With PBEsol, we obtain for ZrPb (I41/amd) a volume of the unit cell (Z = 4) of 185.0 Å³ and a volume per atom of 23.12 Å³.

Calculations on trigonal Os12Ir5B17 (P3m1, trigonal) with r²SCAN yield a unit cell volume of 353.9 Å³ and a number of atoms in the cell of 34.

With PET-MAD-S 1.6 (machine-learned potential), we obtain for monoclinic BaTiO3 (P21/m, monoclinic) a cell volume of 177.9 Å³ and a number of atoms in the cell of 10.

Calculations on orthorhombic Ba2ZrO3 (Immm, orthorhombic) with r²SCAN yield a cell volume of 230.2 Å³, a number of formula units Z of 2 and a volume per atom of 19.18 Å³.

Calculations on triclinic Ba2V2O7 (P-1, triclinic) with r²SCAN yield a unit-cell volume of 354.6 Å³ and a number of atoms in the cell of 22.

Calculations on monoclinic MgMnBi2S4Br2 (C2/m, monoclinic) with r²SCAN (remark: not the ground state) yield a unit-cell volume (Z = 2) of 478.7 Å³.

Calculations on tetragonal LiMgPdSn (P4222, tetragonal) with PBEsol yield a unit-cell volume (16 atoms) of 271.4 Å³ and a volume per atom of 16.96 Å³.

Calculations on monoclinic K2AgIn3Se6 (C2/c, monoclinic) with vdW-DF2 yield a unit cell volume of 3219 Å³ and a number of atoms in the cell of 96.

With LDA, we obtain for cubic KTaO3 (Pm-3m, cubic) a volume of the unit cell (Z = 1) of 61.55 Å³ and a volume per atom of 12.31 Å³.

With MACE-MPA-0 (machine-learned potential), we obtain for α-TiO (C2/m, monoclinic) a cell volume V of 217.1 Å³, a number of formula units Z of 10 and a volume per atom of 10.85 Å³.

Calculations on trigonal HfSnS4 (P-3m1, trigonal) with PBE+D3(BJ) yield a unit cell volume (Z = 1) of 132.2 Å³.

With r²SCAN, we obtain for orthorhombic ZnInAlO4 (Imma, orthorhombic) a volume of the unit cell of 309.7 Å³, a number of atoms in the cell of 28 and a volume per atom of 11.06 Å³.

Calculations on orthorhombic W2Pt2AgAu (Imma, orthorhombic) with MACE-MPA-0 (machine-learned potential) yield a unit cell volume (24 atoms) of 394.3 Å³ and a volume per atom of 16.43 Å³.

With LDA, we obtain for hexagonal PtMoSe2Te2 (P-6m2, hexagonal) a conventional cell volume (Z = 1) of 128.7 Å³ and a volume per atom of 21.46 Å³.

With optB88-vdW, we obtain for NiAs-type BaO (P63/mmc) a cell volume (4 atoms) of 83.37 Å³ and a volume per atom of 20.84 Å³.

With r2SCAN+rVV10, we obtain for hexagonal TaNi3 (P63/mmc, hexagonal) a unit cell volume of 94.93 Å³ and a number of formula units Z of 2.

Calculations on trigonal La2Au2GeSn (P3m1, trigonal) with PBE yield a conventional cell volume of 152.1 Å³, a number of formula units Z of 1 and a volume per atom of 25.36 Å³.

Calculations on monoclinic Mg4CdZnO6 (C2/m, monoclinic) with HSE06 yield a cell volume (Z = 2) of 240.4 Å³ and a volume per atom of 10.02 Å³.

With rVV10, we obtain for Eu4AgAs (Cmmm) a unit cell volume (12 atoms) of 374.0 Å³.

Calculations on monoclinic Ac4Cu2Te3 (C2/m, monoclinic) with r²SCAN yield a volume of the unit cell of 594.2 Å³, a number of atoms in the cell of 18 and a volume per atom of 33.01 Å³.

Calculations on rhombohedral K2Si2B6O (R-3m, rhombohedral) with r²SCAN yield a cell volume V (hexagonal axes, 33 atoms) of 422.7 Å³.

Calculations on hcp Tc (P63/mmc, hexagonal) with revTPSS yield a unit-cell volume (2 atoms) of 28.16 Å³.

With r2SCAN+D4, we obtain for monoclinic N2S3O5 (Cm, monoclinic) a unit cell volume of 327.8 Å³ and a number of formula units Z of 2.

With PET-MAD-S 1.6 (machine-learned potential), we obtain for hexagonal Ba2SrBr6 (P-62m, hexagonal) a volume of the conventional unit cell of 293.2 Å³ and a number of formula units Z of 1.